α-Zr2O(PO4)2 (C2/m)
functional: Boltzmann equation in the hybrid HSE06
share of the lattice thermal conductivity that is tunnelling between modes at 300 K by the Boltzmann equation in HSE06: 6.72 %
ratio of the best direction's lattice thermal conductivity to the worst's at 300 K by the Boltzmann equation in HSE06: 2.58
lattice thermal conductivity in its worst direction at 300 K by the Boltzmann equation in HSE06: 3.44 W/(m K)
mean width of the phonons, as a share of their frequency, at 300 K by the Boltzmann equation in HSE06: 1.79 %
mean lattice thermal conductivity in HSE06 at 300 K: 6.05 W/(m K)
measured: Zr2O(PO4)2 (β, Cmce): thermal conductivity = 4.01 W/(m K) (ceramic, 298 K, about 96% dense)

LiSbO3 (Pnna)
functional: Boltzmann equation in the hybrid HSE06
share of the lattice thermal conductivity that is tunnelling between modes at 300 K by the Boltzmann equation in HSE06: 14.78 %
ratio of the best direction's lattice thermal conductivity to the worst's at 300 K by the Boltzmann equation in HSE06: 1.28
lattice thermal conductivity in its worst direction at 300 K by the Boltzmann equation in HSE06: 3.33 W/(m K)
mean width of the phonons, as a share of their frequency, in HSE06 at 300 K: 5.6 %
mean lattice thermal conductivity in HSE06 at 300 K: 3.71 W/(m K)

BaCu2O2 (I41/amd)
functional: Boltzmann equation in the hybrid HSE06
share of the lattice thermal conductivity that is tunnelling between modes at 300 K by the Boltzmann equation in HSE06: 12.91 %
ratio of the best direction's lattice thermal conductivity to the worst's at 300 K by the Boltzmann equation in HSE06: 1.55
lattice thermal conductivity in HSE06 at 300 K in the worst direction: 1.84 W/(m K)
mean width of the phonons, as a share of their frequency, at 300 K by the Boltzmann equation in HSE06: 4.71 %
mean lattice thermal conductivity at 300 K by the Boltzmann equation in HSE06: 2.51 W/(m K)